ordered PtSi₀.₂₅Ge₀.₇₅ in Pm | PBEsol | cell volume (8 atoms): 126.9 Å³ | volume per atom: 15.86 Å³
Hf₄Ir₃Ni in Amm2 | r2SCAN | cell volume V: 278.6 Å³ | number of formula units Z: 2